Simulation summary

[HSE06 fit to orders, Monte Carlo] Fe8O9(OH)6 [No. 5], couplings: orders-hse06, transition: Néel, kelvin: 300 (remark: classical, and 746 K with the quantum factor): Néel temperature TN from a fit to HSE06 energies of magnetic orderings = 533 K